Computed values

Compound, Space group, Method, Result
PbAlBrCl4, "C2/m, monoclinic", r2SCAN+rVV10, theoretical band gap 4.27 eV
Li4Ba3As4, "Immm, orthorhombic", r2SCAN, rms displacement of Li along the a axis at 298 K 0.146 Å; u_rms(Li) along b at 298 K 0.134 Å; rms displacement of Li along c at 298 K 0.155 Å; rms displacement of Ba along the a axis at 298 K 0.100 Å; u_rms(Ba) along b at 298 K 0.118 Å; rms displacement of Ba along c at 298 K 0.101 Å
CsRb2BiBr6, P21/c, r2SCAN+rVV10, n(Cs 5p) per atom summed over filled states 6.0; DOS-weighted average of E − E_VBM over occupied Cs 5p states -6.82 eV; n(Rb 4p) per atom summed over filled states 6.0; DOS-weighted average of E − E_VBM over occupied Rb 4p states -9.29 eV; n(Bi 6s) per atom summed over filled states 2.0; DOS-weighted average of E − E_VBM over occupied Bi 6s states -9.09 eV
WNi9Ge2, "P4/mmm, tetragonal", r2SCAN, n(W 5d) per atom summed over filled states 5.0; normalized first moment of the occupied W 5d projected density of states about EF -4.24 eV; n(Ni 3d) per atom summed over filled states 8.9; normalized first moment of the occupied Ni 3d projected density of states about EF -2.47 eV; n(Ge 4s) per atom summed over filled states 1.5; normalized first moment of the occupied Ge 4s projected density of states about EF -10.17 eV